Q: What does r²SCAN with HSE06 band edges give for Y on La's site in cubic La2O3 in Ia-3 (site 8a at 0 0 0)?
A: The ε(0/+) − Ev is 0.55 eV and the Ec − ε(0/+) is 4.38 eV.